BaTaNO2 (P4mm) by SevenNet-l3i5 (machine-learned potential) => arithmetic mean of the Voigt and Reuss shear moduli 79.80 GPa, isotropic Young's modulus in the Voigt–Reuss–Hill (VRH) scheme 197.3 GPa, c11 312.2 GPa, c12 106.7 GPa, c13 85.57 GPa, c33 109.7 GPa
Fe2CuCo2NiCdGa (P-4m2), 2 + 2 superlattice by SevenNet-l3i5 (machine-learned potential) => arithmetic mean of the Voigt and Reuss shear moduli 41.73 GPa, isotropic Young's modulus in the Voigt–Reuss–Hill (VRH) scheme 114.2 GPa, c11 181.8 GPa, c12 107.4 GPa, c13 138.9 GPa, c33 174.9 GPa
LaCu₂GeSi (I4mm, No. 107) by SevenNet-l3i5 (machine-learned potential) => arithmetic mean of the Voigt and Reuss shear moduli 41.22 GPa, isotropic Young's modulus in the Voigt–Reuss–Hill (VRH) scheme 108.3 GPa, c11 159.3 GPa, c12 52.67 GPa, c13 80.19 GPa, c33 127.5 GPa
Ca2SnSe4 (Pbam) by SevenNet-0 (machine-learned potential) => arithmetic mean of the Voigt and Reuss shear moduli 15.05 GPa, isotropic Young's modulus in the Voigt–Reuss–Hill (VRH) scheme 39.05 GPa, largest normal-mode wavenumber at the simulation cell's Brillouin-zone center 197.8 cm⁻¹, ν_H 0.297, polycrystalline longitudinal elastic wave velocity v_l 3.394 km/s, v_t (polycrystal) 1.823 km/s
HfZrZn2 (P4/mmm) by PET-OMAD-S (machine-learned potential) => arithmetic mean of the Voigt and Reuss shear moduli 38.17 GPa, isotropic Young's modulus in the Voigt–Reuss–Hill (VRH) scheme 103.1 GPa, ν_H 0.350, polycrystalline longitudinal elastic wave velocity v_l 4.189 km/s, v_t (polycrystal) 2.010 km/s, Debye temperature from elastic constants 258.7 K
ScAlTe₂ (P6̄m2, No. 187), superlattice with 2/2 periodicity by PET-OMat-S (machine-learned potential) => arithmetic mean of the Voigt and Reuss shear moduli 26.84 GPa, isotropic Young's modulus in the Voigt–Reuss–Hill (VRH) scheme 65.53 GPa, largest normal-mode wavenumber at the simulation cell's Brillouin-zone center 261.2 cm⁻¹, ν_H 0.221, polycrystalline longitudinal elastic wave velocity v_l 3.808 km/s, v_t (polycrystal) 2.280 km/s
Nb₁₀FeCo (I4/mmm, No. 139) by PET-OMat-S (machine-learned potential) => arithmetic mean of the Voigt and Reuss shear moduli 25.84 GPa, isotropic Young's modulus in the Voigt–Reuss–Hill (VRH) scheme 73.97 GPa, largest normal-mode wavenumber at the simulation cell's Brillouin-zone center 235.3 cm⁻¹, mixing enthalpy with respect to P4/mmm Nb₅Fe and P4/mmm Nb₅Co 3.357 meV per atom, ν_H 0.431, polycrystalline longitudinal elastic wave velocity v_l 5.030 km/s
Pb₃SSeTe (P3m1, No. 156) by DFT (PBEsol) => arithmetic mean of the Voigt and Reuss shear moduli 29.49 GPa, isotropic Young's modulus in the Voigt–Reuss–Hill (VRH) scheme 74.45 GPa, ν_H 0.262, polycrystalline longitudinal elastic wave velocity v_l 3.341 km/s, v_t (polycrystal) 1.896 km/s